When the strontium niobium oxide SrNb2O6 (space group #51) is calculated with MACE-MPA-0 (machine-learned potential), the volume of the conventional unit cell (Z = 2) is 253.8 Å³.

When Hg6SSe5 (space group R3) is calculated with Stillinger-Weber (force field), the unit cell volume (hexagonal axes, Z = 3) is 993.9 Å³ and the volume per atom is 27.61 Å³.

We ran HISS on the zirconium chromium nitride ZrCrN (space group #129) and found that its unit cell volume (6 atoms) is 71.38 Å³.

We ran r²SCAN on the cerium bromide CeBr3 (space group #176) (remark: doubtful: the cell isn't fully relaxed) and found that its unit cell volume is 249.6 Å³ and its number of formula units Z is 2.

When intermetallic ThUPdPt5 (space group #123) is calculated with r²SCAN+rVV10, the unit cell volume is 144.6 Å³ and the number of formula units Z is 1.

We ran r²SCAN on intermetallic MnFe5Ni6 (space group #65) and found that its unit cell volume is 272.6 Å³ and its number of formula units Z is 2.

When Bi2SeTe2 (space group #160) is calculated with MACE-MPA-0+D3(BJ) (machine-learned potential), the volume of the conventional unit cell (hexagonal axes, Z = 3) is 481.7 Å³.

When intermetallic Mg3Y3Zn2Al (space group #189) is calculated with GGA-PBEsol, the cell volume V (9 atoms) is 202.0 Å³.

We ran SevenNet-0 (machine-learned potential) on the yttrium titanium nitride YTi2N3 (space group #139) and found that its unit cell volume is 136.4 Å³, its number of atoms in the cell is 12 and its volume per atom is 11.37 Å³.

We ran PET-OMat-S (machine-learned potential) on CuPt-ordered Ga2PAs and found that its unit cell volume (hexagonal axes) is 267.6 Å³ and its number of formula units Z is 3.

We ran DFT-LDA on cubic GaAs and found that its unit cell volume is 176.7 Å³ and its number of atoms in the cell is 8.

When Bi2I4O13 (space group P212121) is calculated with MS2, the unit cell volume (Z = 4) is 1197 Å³ and the volume per atom is 15.75 Å³.

We ran GGA-PBEsol on ZnAl2SeTe3 (space group #1) and found that its unit cell volume (Z = 1) is 198.7 Å³.

We ran GGA-PBEsol on the hafnium vanadium carbide HfV2C (space group #65) and found that its cell volume V (Z = 2) is 105.9 Å³.

When Nd2NCl (space group #194) is calculated with r²SCAN, the volume of the conventional unit cell is 164.5 Å³, the number of formula units Z is 2 and the volume per atom is 20.56 Å³.

We ran r²SCAN+rVV10 on InGa3BiSb3 (space group R3m) and found that its unit cell volume (hexagonal axes) is 737.0 Å³, its number of formula units Z is 3 and its volume per atom is 30.71 Å³.

We ran GGA-PBEsol on AgBi2S3Cl (space group #11) and found that its unit cell volume (14 atoms) is 315.6 Å³.

We ran r²SCAN on K2PbSnO4 (space group Pmn21) and found that its unit cell volume is 321.3 Å³ and its number of atoms in the cell is 16.

When ZnSF (space group #5) is calculated with GGA-PBEsol, the unit cell volume is 239.8 Å³, the number of formula units Z is 4 and the volume per atom is 19.99 Å³.

We ran r²SCAN on the magnesium cadmium telluride MgCdTe2 (space group #115) and found that its unit cell volume is 137.9 Å³, its number of atoms in the cell is 4 and its volume per atom is 34.47 Å³.

When 15R-ZnS (space group R3m) is calculated with r²SCAN, the unit cell volume (hexagonal axes) is 586.9 Å³, the number of formula units Z is 15 and the volume per atom is 19.56 Å³.

When Zr5Al4 (space group P63/mcm) is calculated with GGA-PBEsol, the unit cell volume (18 atoms) is 348.1 Å³.

When Be2Cd2Se3Te (space group #6) is calculated with GGA-PBEsol, the conventional cell volume is 187.6 Å³ and the number of atoms in the cell is 8.

We ran r²SCAN+rVV10 on the lead platinum selenide PbPtSe3 (space group #62) and found that its volume of the unit cell (Z = 4) is 468.8 Å³ and its volume per atom is 23.44 Å³.

We ran BEEF-vdW on Cu2CdGeSSe3 (space group #8) and found that its unit cell volume is 377.8 Å³ and its number of formula units Z is 2.

We ran r²SCAN on the barium scandium aluminum nitride BaSc12Al6N9 (space group #162) and found that its cell volume is 463.1 Å³ and its number of formula units Z is 1.

When LiSr2NCl2 (space group #164) is calculated with r²SCAN, the unit cell volume is 127.0 Å³ and the number of atoms in the cell is 6.

When the calcium magnesium arsenide Ca2MgAs2 (space group #36) is calculated with r²SCAN, the volume of the conventional unit cell is 506.2 Å³ and the number of atoms in the cell is 20.

We ran PET-OMAD-S (machine-learned potential) on intermetallic ScTaGa2 (space group #25) and found that its cell volume V (Z = 1) is 70.78 Å³.

When Sc3SbIn2F14 (space group #44) is calculated with r²SCAN, the conventional cell volume (Z = 2) is 607.5 Å³.

We ran r²SCAN+U on the rubidium neptunium tin bromide RbNpSn2Br8 (space group #10) and found that its unit-cell volume is 457.7 Å³ and its number of formula units Z is 1.

When intermetallic Ti4AlAg3 (space group #139) is calculated with EAM (force field), the unit-cell volume (Z = 2) is 283.5 Å³ and the volume per atom is 17.72 Å³.